{"compound": "CoMnO4", "space_group": "Pmc21", "method": "r2SCAN+U+rVV10 and HSE06", "total (electronic + ionic) dielectric constant": 13}
{"compound": "SrC3H", "space_group": "P-3m1, #164", "method": "r²SCAN", "remark": "the magnetic order is undecided", "largest local moment [Bohr magnetons]": 0.03, "magnetisation μ0M [T]": 0.04, "magnitude of the spin polarisation P at the Fermi energy [%]": 13}
{"compound": "IrO2", "space_group": "P42/mnm, #136", "system": "under uniaxial strain of -2% in the [100] direction", "method": "PET-OMAD-S (machine-learned potential)", "lowest ω_opt(Γ) (< 0 if imaginary) [cm⁻¹]": 159.7}
{"compound": "Sr3Pd4In2", "space_group": "C2/m", "method": "r²SCAN", "ΔEf [eV atom⁻¹]": -0.7}
{"compound": "Ba2Al2As3", "space_group": "C2/m, #12", "method": "r2SCAN+rVV10", "remark": "metallic, and in good metals electrons carry most of the heat", "ratio of bulk to shear moduli (K/G)": 2.19, "longitudinal sound velocity vL [km s⁻¹]": 3.83, "transverse acoustic velocity [km s⁻¹]": 2.04, "average sound velocity [km s⁻¹]": 2.28, "Debye temperature [K]": 224, "minimum lattice thermal conductivity [W/m-K]": 0.48}
{"compound": "LaScPd2Ge2", "space_group": "P-3m1, #164", "method": "r²SCAN", "La 5d orbital occupancy per atom": 2.0, "EF-referenced center of mass of the occupied La 5d partial DOS [eV]": -2.19, "La 4f orbital occupancy per atom": 0.2, "EF-referenced center of mass of the occupied La 4f partial DOS [eV]": -1.52, "Sc 3d orbital occupancy per atom": 1.8, "EF-referenced center of mass of the occupied Sc 3d partial DOS [eV]": -2.30}
{"compound": "V4O9(OH)", "space_group": "Aem2, #39", "method": "r2SCAN+U", "V/N [Å³/atom]": 12}
{"compound": "Sr2CoRhO6", "space_group": "C2/m, #12", "system": "T = 300 K", "method": "r2SCAN+U", "remark": "metallic, and in good metals electrons carry most of the heat; the lattice part leaves out scattering by electrons, so may be too high", "intragranular κ_lat along the a axis (grain size 100 nm) [W/m-K]": 3.1, "κL along b in a single 100 nm grain [W/m-K]": 3.1, "single-grain lattice thermal conductivity κl (c axis, 100 nm grain) [W/m-K]": 2.7}
{"compound": "Ba3Hf2S7", "space_group": "Cmmm", "method": "HSE", "calculated band-gap energy [eV]": 1.4}
{"compound": "YScRuSi2", "space_group": "I-4m2, #119", "method": "r²SCAN", "ε2^inter(3 eV)": 16, "ε2^inter(5 eV)": 8.1}
{"compound": "CsTa8Si2Te8", "space_group": "P4/m", "method": "r2SCAN+rVV10", "V/N [Å³/atom]": 27}
{"compound": "3R-Lu2CCl2", "method": "r2SCAN+SOC", "remark": "The undoped crystal's own electrons and holes change the coefficient by 10 μV/K or more up to 10¹⁹ per cm³ at 900 K, and the second set's often at heavier doping and lower temperature too. Those values hang on the gap, and on giving electrons and holes the same relaxation time. r2SCAN usually makes a gap too narrow. HSE06 gives these bands a gap of 1.68 eV", "undoped electrical conductivity over relaxation time along the a axis at 600 K [×10¹⁸ per Ω m s]": 0.00053, "undoped electrical conductivity over relaxation time along the a axis at 900 K [×10¹⁸ per Ω m s]": 0.040, "relaxation-time-normalized electrical conductivity of the undoped crystal parallel to the c axis at 600 K [×10¹⁸ per Ω m s]": 3.1e-06, "relaxation-time-normalized electrical conductivity of the undoped crystal parallel to the c axis at 900 K [×10¹⁸ per Ω m s]": 0.00017}